With r²SCAN+rVV10 shifted to the HSE06 gap, we obtain for Sc2BrCl3 (space group C2/m) a calculated blueshift of the absorption onset from the bandgap of 0.10 eV, a direct absorption onset at α = 10 μm⁻¹ of 1.21 eV and an ideal solar cell efficiency for a 0.5 μm thick absorber with direct absorption only of 22.9 %. With r²SCAN+rVV10, we obtain for K3LiU3S8 (space group R-3m) an average volume per atom of 27 Å3/atom. Calculations on an oxygen vacancy (V(O)) in Li6Nb2O7 (lithium niobium oxide) (space group P-1) (Wyckoff 2i, x = 0.0, y = 0.48, z = 0.23, growth conditions giving the defect its lowest formation energy) with r²SCAN with HSE06 band edges (remark: further charges may be stable; By its imaginary polar vibration the perfect crystal would distort at 0 K, and these numbers are for the undistorted form) yield a formation energy at the VBM for charge state +2 of 0.13 eV, a formation energy at the VBM for charge state 0 of 1.40 eV, a formation energy at the VBM for charge state -1 of 2.42 eV and a formation energy at the VBM for charge state -2 of 4.43 eV. Calculations on Mo on V's site in BaV2TeO8 (space group P21/c) (site 4e at 0.49 0.16 0.41) with r²SCAN with HSE06 band edges yield an unpaired-spin count for q = +1 of 0.00, an unpaired-spin count for q = 0 of 1 and an unpaired-spin count for q = -1 of 0.00.